DFT results

At the r2SCAN+SOC level, AgAsSe2 (R-3m) (remark: The undoped crystal's own electrons and holes change the coefficient by 10 μV/K or more up to 10¹⁹ per cm³ at 300 K, up to 10²⁰ at 600 K and up to 10²⁰ at 900 K, and the second set's often at heavier doping and lower temperature too. Those values, of which some even have their sign reversed, hang on the gap, and on giving electrons and holes the same relaxation time. r2SCAN usually makes a gap too narrow. HSE06 gives these bands a gap of 0.36 eV) shows a undoped Seebeck coefficient (a, 300 K) of -45 μV/K, a undoped Seebeck coefficient (a, 600 K) of -22 μV/K, a undoped Seebeck coefficient (a, 900 K) of -21 μV/K, a undoped Seebeck coefficient (c, 300 K) of -19 μV/K, a undoped Seebeck coefficient (c, 600 K) of -13 μV/K and a undoped Seebeck coefficient (c, 900 K) of -20 μV/K. According to r²SCAN, interstitial H at the C49-TiSi2(021)/Si(110) interface (1.19 x 10^14 cm^-2) (remark: the contact is strongly strained; an idealized interface; this method failed its lab check) has an energy relative to the main interface site (as an interstitial, in the interior of Si) of 1.72 eV, an energy relative to the main interface site (as an interstitial, in the interface) of 0.00 eV, an energy relative to the main interface site (in place of Si, in the interior of C49-TiSi2) of 1.10 eV and an energy relative to the main interface site (as an interstitial, in the interior of C49-TiSi2) of 1.04 eV. According to r2SCAN+rVV10, BaAg2SiSe2S2 (C2) has a mean Bader basin volume (Ag) of 22.2 Å³, a mean Bader basin volume (Ba) of 26.4 Å³, a mean Bader basin volume (Si) of 6.7 Å³, a mean Bader basin volume (Se) of 30.5 Å³ and a mean Bader basin volume (S) of 27.4 Å³. According to r²SCAN, La2ZnN2 (I4/mmm) has an elastic constant (C11) of 177 GPa, an elastic constant (C12) of 81.2 GPa, an elastic constant (C13) of 65.3 GPa, an elastic constant (C33) of 177 GPa, an elastic constant (C44) of 67.9 GPa and an elastic constant (C66) of 77.8 GPa. According to r²SCAN, Ni21SnB20 (Pm-3m) has a nearest neighbours (B–B) of 1.76 Å, a nearest neighbours (Ni–B) of 2.00 Å and a nearest neighbours (Ni–Sn) of 2.96 Å. According to r²SCAN, GdAlO3 (R-3c) has a rms displacement along one axis at 0 K (Gd) of 0.032 Å, a rms displacement along one axis at 0 K (Al) of 0.040 Å and a rms displacement along one axis at 0 K (O) of 0.054 Å. At the r²SCAN level, CdZn2O3 (Cc) shows a gap slope with pressure of 2.4 meV/GPa, a calculated gap slope with log volume of -0.32 eV, a calculated least direct gap slope with log volume of -0.32 eV and a hydrostatic bulk modulus of 133 GPa. According to M11-L, Hf3TaS6Te2 (C2/m) has a calculated band gap of 0.0 eV.